{"formula": "CaF2", "sg": "Fm-3m", "case": "La on Ca's site next to La on Ca's site", "xc": "HSE06", "remark": "shallow levels aren't counted", "maximum stable defect charge q [e]": 2}